tetragonal Rb₂ScAlF₄Cl₄ in No. 139; r2SCAN meta-GGA; E_form: -3.0 eV per atom
monoclinic Ni₃PdAg in No. 15; BLYP (remark: doubtful: it includes the strain energy of another functional's geometry); E_form: 0.2 eV per atom